Simulation summary

cubic NpRb2Cl6 (Fm-3m, cubic) by r2SCAN+rVV10 → effective mass of electrons 6.30 m_e
tetragonal AmCuRa2O6 (I4/mmm, tetragonal) by DFT-r2SCAN → effective mass of electrons 7.50 m_e
triclinic C12H10N2O3 (P-1, triclinic) by r2SCAN+rVV10 → effective mass of electrons 12.00 m_e
trigonal Ca2BaSb2 (P-3m1, trigonal) by DFT-r2SCAN → effective mass of electrons 0.54 m_e
tetragonal TaIrMgO6 (P4_2nm, tetragonal) by DFT-r2SCAN → effective mass of electrons 6.00 m_e
monoclinic C18H22Cl4N10O3Re2 (C2/m, monoclinic) by r2SCAN+rVV10 → effective mass of electrons 31.00 m_e
monoclinic C2MgN2Se2 (P2_1/c, monoclinic) by r2SCAN+D3(BJ)-ATM → effective mass of electrons 1.22 m_e
orthorhombic InCm2SbO7 (Imma, orthorhombic) by DFT-r2SCAN → effective mass of electrons 0.33 m_e
rhombohedral Sn3HfBa4O12 (R-3m, rhombohedral) by DFT-PBEsol → effective mass of electrons 0.35 m_e
monoclinic Fe2MnCsBr8 (Cm, monoclinic) by r2SCAN+U+rVV10 → effective mass of electrons 7.00 m_e
spinel MnCr2S4 (Fd-3m) by DFT-r2SCAN → effective mass of electrons 0.91 m_e
C2H5LiS (P21/c) by r2SCAN+rVV10 → effective mass of electrons 0.97 m_e
tetragonal Zn2Tl2RbF7 (I4/mmm, tetragonal) by DFT-r2SCAN → effective mass of electrons 0.77 m_e
Cs3Li3As2 (R-3m) by DFT-r2SCAN → effective mass of electrons 0.23 m_e
orthorhombic barium disilicide (Pnma, orthorhombic) by DFT-PBEsol → effective mass of electrons 0.33 m_e
triclinic CrRbCl3 (P-1, triclinic) by r2SCAN+U+rVV10 → effective mass of electrons 10.00 m_e
monoclinic VTa2Zn2O8 (C2/c, monoclinic) by r2SCAN+U → effective mass of electrons 3.30 m_e
trigonal PtAgTlF6 (P312, trigonal) by WC → effective mass of electrons 1.48 m_e
LiAl5Se8 (P-42m) by r2SCAN+rVV10 → effective mass of electrons 0.43 m_e
monoclinic PuBi2Rb3S6 (C2/m, monoclinic) by r2SCAN+rVV10 → effective mass of electrons 13.00 m_e
monoclinic La4S4TeSe (C2/m, monoclinic) by DFT-r2SCAN → effective mass of electrons 0.74 m_e
monoclinic PdSiSe3 (C2/m, monoclinic) by r2SCAN+rVV10 → effective mass of electrons 0.38 m_e
cubic double perovskite strontium aluminum niobate, biaxially strained by +0.75% in the (111) plane by DFT-HSE06 (remark: doubtful: the result may have an error that comes from the set-up or the analysis) → effective mass of electrons 0.90 m_e
monoclinic ordered BiSe1.75S0.25 (Cm, monoclinic), ε_[010] = -2.4%, uniaxial by optB88-vdW (remark: doubtful: the differences between the cells may be largely numerical noise or rounding) → effective mass of electrons 0.21 m_e
orthorhombic GaAlO2Cl2 (Pmm2, orthorhombic) by rVV10 → effective mass of electrons 0.40 m_e
tetragonal Bi2CaBa4O2 (P4/mmm, tetragonal) by MS1 (remark: doubtful: the gap is so narrow that the bands may be inverted) → effective mass of electrons 0.11 m_e
MgLa2GeO6 (R-3) by WC → effective mass of electrons 2.22 m_e
Ce2HfSe5 (Pnma) by DFT-r2SCAN → effective mass of electrons 1.20 m_e
monoclinic SnThK2S4 (P2/m, monoclinic) by r2SCAN+rVV10 → effective mass of electrons 0.97 m_e
orthorhombic BAl3P3As (Pmm2, orthorhombic) by DFT-PBEsol → effective mass of electrons 0.39 m_e
triclinic C6Al2Cl10N2S4 (P-1, triclinic), at p = 0.5 GPa by r2SCAN+D3(BJ) (remark: doubtful) → effective mass of electrons 1.96 m_e
MgScInSiO6 (R3), on the lattice of MgAlInSiO6 by BEEF-vdW → effective mass of electrons 0.45 m_e